compound, functional, remark, result
a-Ta0.7Si0.3O2.35 deposited on 4H-SiC, r2SCAN with hybrid band edges, a learned potential made the glass, ΔEv (barrier for holes) 2.48 eV
"largely disordered AuTl electrode on a-HfO2, with 7 O/nm² at the interface", r2SCAN with HSE06 band edges, a learned potential made the glass; doubtful, p-type Schottky barrier 2.22 eV
NiGe (101) on a PbCl2 (001) substrate, r2SCAN+rVV10 with HSE06 band edges, this method failed a lab check: a barrier's change between two metals on one substrate, p-type Schottky barrier 3.36 eV
W3Pt electrode on a-Al2O3, r2SCAN with HSE06 band edges, a learned potential made the glass; doubtful, p-type Schottky barrier 3.803 eV
a-Hf0.9Zn0.1O1.63N0.18 deposited on GaN, r2SCAN with hybrid band edges, a learned potential made the glass, ΔEv (barrier for holes) 0.615 eV
"crystalline W3YN4 electrode on a-HfO2, with 7 O/nm² at the interface", r2SCAN with HSE06 band edges, a learned potential made the glass; doubtful, p-type Schottky barrier 3.148 eV
a-Si0.9Be0.1O1.9 deposited on 4H-SiC, r2SCAN with hybrid band edges, a learned potential made the glass, ΔEv (barrier for holes) 3.468 eV
"largely disordered Ca3Ir electrode on a-ZrO2, with 7 O/nm² at the interface", r2SCAN with HSE06 band edges, a learned potential made the glass; doubtful, p-type Schottky barrier 4.452 eV
amorphous Zr0.9Ge0.1O2 on GaN, r2SCAN with hybrid band edges, a learned potential made the glass, ΔEv (barrier for holes) 0.974 eV
"crystalline PtRu electrode on a-HfO2, with 4.5 O/nm² at the interface", r2SCAN with HSE06 band edges, a learned potential made the glass; doubtful, p-type Schottky barrier 2.295 eV
crystalline WAlC2 on amorphous HfO2 with 2 O/nm² between them, r2SCAN with HSE06 band edges, a learned potential made the glass; doubtful, p-type Schottky barrier 4.191 eV
W3La electrode on a-ZrO2, r2SCAN with HSE06 band edges, a learned potential made the glass; doubtful, p-type Schottky barrier 4.367 eV